Compound, Space group, Theory, Result
Au1 Sb1 Te1, No. 12, GGA-PBEsol, conventional cell volume (12 atoms) 312.2 Å³
Ac1 Au2 In1, No. 225, r²SCAN, conventional cell volume (16 atoms) 402.9 Å³
Ag2 I4 Sr1, No. 12, PET-OMat-S+D3(BJ) (machine-learned potential), conventional cell volume (Z = 2) 522.6 Å³
CdSb-type zinc monoantimonide, -, PET-OMat-S+D3(BJ) (machine-learned potential), conventional cell volume (16 atoms) 383.4 Å³
Zr3Sn4Sb2, C2, r²SCAN, conventional cell volume (Z = 2) 409.7 Å³
Cs3KAg4O4, P1, GGA-PBEsol, conventional cell volume 337.9 Å³; number of formula units Z 1
Ba1 Ni1 O6 Sr1 W1, No. 216, GGA-PBEsol, conventional cell volume (40 atoms) 498.8 Å³
sodium phosphide, No. 191, PET-OMat-S (machine-learned potential), conventional cell volume (Z = 1) 124.4 Å³; volume per atom 31.10 Å³
Au1 Pt1 Si2, No. 11, SevenNet-l3i5 (machine-learned potential), conventional cell volume (Z = 2) 136.5 Å³
CoSn4, P4/nbm, AM05, conventional cell volume 215.1 Å³; number of formula units Z 2
Ca6Pb2NF, Fm-3m, r²SCAN, conventional cell volume (Z = 4) 949.3 Å³
N4 Ta2 Zn1, No. 227, MACE-MPA-0 (machine-learned potential), conventional cell volume 672.8 Å³; number of atoms in the cell 56; volume per atom 12.01 Å³
O4 Si1 Sn1, No. 88, AM05, conventional cell volume 238.3 Å³; number of formula units Z 4; volume per atom 9.930 Å³
Ge2 Sn2 Sr1, No. 164, r²SCAN, conventional cell volume 140.6 Å³; number of atoms in the cell 5; volume per atom 28.12 Å³
P2H3Br3, P-1, r2SCAN+D4, conventional cell volume (16 atoms) 342.1 Å³
La6 N4 Pt1, No. 63, r²SCAN, conventional cell volume 934.6 Å³; number of formula units Z 4